We ran r²SCAN+rVV10 on Bi3O2Se3 (I4/mmm, no. 139) and found that its energy above hull is 39 meV/atom, its cohesive energy is 3.48 eV/atom, its density is 8.24 g/cm³ and its formation energy with spin-orbit coupling is -0.659 eV/atom.
When Ba2LaInTe5 (Cmc21, no. 36) is calculated with r²SCAN+rVV10, the electron mass (along a) is 0.15 m_e, the electron mass (along c) is 0.25 m_e and the electron mass (along b) is 0.80 m_e.
We ran r2SCAN on a random solid solution of AgAlxGa1−xSe2 (x = 0.375) (I-42d, no. 122) and found that its mixing energy is 0.8 meV/atom, its interaction parameter is 0.013 eV per shared site, its density is 5.35 g/cm³ and its volume above Vegard's law is 0.0 %.
When CsUIrS3 (Cmcm, no. 63) is calculated with r²SCAN+rVV10, the magnetic moment is 0.00 μB/atom.